DFT results

Sn2TaSe6 [C2/m], 119Sn Mössbauer spectrum by r2SCAN+rVV10 → δ(Sn) relative to CaSnO3 or SnO2 1.79 mm/s, Sn quadrupole splitting -0.31 mm/s, Sn-site V_zz 3.72 ×10²¹ V/m², asymmetry parameter of the electric field gradient at Sn 0.14
Nb2MoSn [P42/mmc], 119Sn Mössbauer spectrum by r²SCAN → δ(Sn) relative to CaSnO3 or SnO2 1.37 mm/s, Sn quadrupole splitting 0.27 mm/s, Sn-site V_zz -3.09 ×10²¹ V/m², asymmetry parameter of the electric field gradient at Sn 0.51
Pd6AuSn [P4/mmm], 119Sn Mössbauer spectrum by r²SCAN → δ(Sn) relative to CaSnO3 or SnO2 1.46 mm/s, Sn quadrupole splitting 0.27 mm/s, Sn-site V_zz -3.21 ×10²¹ V/m², asymmetry parameter of the electric field gradient at Sn 0.00
CaSnSe2 [P4/mmm], 119Sn Mössbauer spectrum by r2SCAN+rVV10 → δ(Sn) relative to CaSnO3 or SnO2 3.70 mm/s, asymmetry parameter of the electric field gradient at Sn 0.00
Mg3Ga3Sn [Cmmm], 119Sn Mössbauer spectrum by r²SCAN → δ(Sn) relative to CaSnO3 or SnO2 2.16 mm/s, Sn quadrupole splitting 0.55 mm/s, Sn-site V_zz -6.63 ×10²¹ V/m², asymmetry parameter of the electric field gradient at Sn 0.24
Hf3Zr2Sn [Cmmm], 119Sn Mössbauer spectrum by r²SCAN → δ(Sn) relative to CaSnO3 or SnO2 1.45 mm/s, Sn quadrupole splitting -0.12 mm/s, Sn-site V_zz 1.36 ×10²¹ V/m², asymmetry parameter of the electric field gradient at Sn 0.38
La3Rh2PdSn3 [P-62m], 119Sn Mössbauer spectrum by r²SCAN → δ(Sn) relative to CaSnO3 or SnO2 1.86 mm/s, Sn quadrupole splitting -0.92 mm/s, Sn-site V_zz 11.1 ×10²¹ V/m², asymmetry parameter of the electric field gradient at Sn 0.22
CuSnF6 [P-1], 119Sn Mössbauer spectrum by r²SCAN → δ(Sn) relative to CaSnO3 or SnO2 -0.28 mm/s, Sn quadrupole splitting 0.83 mm/s, Sn-site V_zz -10.0 ×10²¹ V/m², asymmetry parameter of the electric field gradient at Sn 0.08